Calculated properties

r2SCAN+rVV10 gives monoclinic Ba2PtSb2 in #12 an average Ba Bader charge of 1.30 e, an average Pt Bader charge of -1.12 e and an average Sb Bader charge of -0.74 e.

r2SCAN+U shifted to the HSE06 gap predicts that orthorhombic MgMn2(PO4)2 in #38 has a direct absorption edge (α = 1 μm⁻¹) of 5.72 eV, a computed onset–gap separation (E_onset − E_gap) of 1.01 eV, a direct absorption edge (α = 10 μm⁻¹) of 7.23 eV, a direct contribution to the absorption coefficient at 589 nm of 0.00 per μm and a photovoltaic efficiency limit of a 0.5 μm film from direct optical transitions of 0.0 %.

r2SCAN+rVV10 with HSE06 band edges predicts that a Sr3P2O8(01-12) (R-3m)/lead selenide (110) (Fm-3m) junction has a valence band offset of the film with respect to the substrate of -3.36 eV.

HSE06 + spin-orbit coupling gives electrons in CuPt2S4 in P2/m a thermopower at 900 K for a doping level of 1e+18 cm⁻³ of -560 μV/K, a thermopower at 900 K for a doping level of 1e+19 cm⁻³ of -469 μV/K, a thermopower at 900 K for a doping level of 1e+20 cm⁻³ of -286 μV/K and a thermopower at 900 K for a doping level of 1e+21 cm⁻³ of -136 μV/K.

r2SCAN meta-GGA gives melt-quenched amorphous ZrO2-Nb2O5-TeO2 (molar ratio 62.4:5.8:31.7) (remark: a learned potential made the glass) an ε_s of 17.272.

r2SCAN+rVV10 gives SrGeTeO6(11-22) (P312) with a molybdenum(111) (Im-3m) overlayer (remark: this method failed a lab check: work of separation) a W_sep of 3.09 J/m2.

r2SCAN+rVV10 predicts that Rb2CoCrS4 in Fddd has an average volume per atom of 25.6 Å³ per atom.

r2SCAN meta-GGA predicts that cubic Sc12Co6Al in #204 has an interstitial electron count per f.u. of 1.08.

r2SCAN shifted to the HSE06 gap predicts that AcBS3 in Pna21 has a static index of refraction (electronic only) of 2.30, a high-frequency dielectric constant of 5.28, a refractive index at 589 nm of 2.39, a Δn (long-wavelength limit) of 0.093, a Δn at 589 nm of 0.101 and a V-number of 19.

r2SCAN meta-GGA predicts that cubic Hf4Rh7Si6 in #229 (remark: metallic, and in good metals electrons carry most of the heat) has a B/G ratio of 1.97, a longitudinal wave speed c_L of 5.78 km/s, a shear-wave speed c_s of 3.18 km/s, a Debye velocity of 3.54 km/s, a Debye temperature of 427 K and a κ_L,min of 1.1 W/(m K).

r2SCAN meta-GGA predicts that tetragonal CaAg2Al2 in #129 has an electronic density of states at the Fermi level N(E_F) of 0.44 per eV per atom.

r2SCAN meta-GGA gives orthorhombic HoAuAl in #62 a NN Au–Al separation of 2.60 angstrom and a NN Ho–Au separation of 3.01 angstrom.

r2SCAN meta-GGA gives EuZnSi in P63/mmc a L* of 71, an a* value of -1, a CIELAB b* (+ yellow, − blue) of 7 and a C*_ab of 7.

HSE06 hybrid DFT predicts that Te on Al's site in amorphous AlN (remark: this method failed its lab check in oxides; a learned potential made the glass) has a σ of ε(+2/+1) − E_VBM over sites of 0.31 eV and a σ of ε(+1/0) − E_VBM over sites of 0.42 eV.

r2SCAN + spin-orbit coupling predicts that CB electrons in triclinic C16H22CdN4O8 in #2 has a max. power factor/τ (T = 300 K) of 13 ×10¹⁰ W/(m K² s), a max. power factor/τ (T = 600 K) of 20 ×10¹⁰ W/(m K² s) and a max. power factor/τ (T = 900 K) of 22 ×10¹⁰ W/(m K² s).

G0W0 from r2SCAN (with r2SCAN's spin-orbit coupling added) predicts that BiMgCdAlTe2 in Imm2 has a computed direct bandgap E_g,dir (G0W0 with SOC) of 0.70 eV and a computed difference between the direct and fundamental band gaps (G0W0+SOC) of 0.03 eV.